Calculated properties

Within r2SCAN, Ba2CaLa [P4mm] is found to have a net moment of 0.83 μB/formula unit.
Cr2Ba3Se6 [#167] was studied in r2SCAN, where its net moment equals 0.00 μB/formula unit.
Ti4TaIn [C2/m] was studied in r2SCAN, where its net moment equals 0.00 μB/formula unit.
Ni3Pd2Co2 [#8] was studied in PBEsol (remark: another spin order may be lower), where its net moment equals 6.29 μB/formula unit.
TiMn2NiO6 [#146] was studied in r2SCAN+U, where its net moment equals 0.00 μB/formula unit.
FeNiSe4 [#14] was studied in r2SCAN, where its net moment equals 0.00 μB/formula unit.
ZnTi2B2 [#65] was studied in PBE, where its net moment equals 0.00 μB/formula unit.
Ti4N [#65] was studied in r2SCAN, where its net moment equals 0.00 μB/formula unit.
Zn2P2S6 [#12] was studied in r2SCAN+rVV10, where its net moment equals 0.00 μB/formula unit.
Within r2SCAN+U, Fe15O16 [#1] (remark: the magnetic order is undecided) is found to have a net moment of 2.00 μB/formula unit.
Within PBE, Al2BiTiO6 [#146] (remark: another spin order may be lower) is found to have a net moment of 1.00 μB/formula unit.
Pt3Ti2Ta2O12 [Pn-3] was studied in r2SCAN, where its net moment equals 0.00 μB/formula unit.
AuRbO [#139] was studied in r2SCAN, where its net moment equals 0.00 μB/formula unit.
Ti18S19 [#8] was studied in r2SCAN, where its net moment equals 0.00 μB/formula unit.
LiNaKAs [#11] was studied in r2SCAN, where its net moment equals 0.00 μB/formula unit.
Within r2SCAN, NbInAg4S6 [#143] is found to have a net moment of 0.00 μB/formula unit.